compound & space group & system & functional & remark & surface energy σ [J m⁻²] \\
\hline
Bi$_3$Li$_5$Pd$_8$ & Pm$\bar{3}$m & (110) slab & r²SCAN+rVV10 & - & 0.96 \\
S$_2$SeZn$_3$ & Imm2 & (100) slab, d$_{slab}$ = 3.9 Å & PBE+D4 & doubtful: it includes the strain energy of another functional's geometry & 0.51 \\
rock-salt PbTe & Fm$\bar{3}$m & (110) slab & r²SCAN+rVV10 & - & 0.44 \\
MoNbW & Fmm2 & (010) slab, d$_{slab}$ = 6.8 Å & MACE-MPA-0 (machine-learned potential) & - & 2.76 \\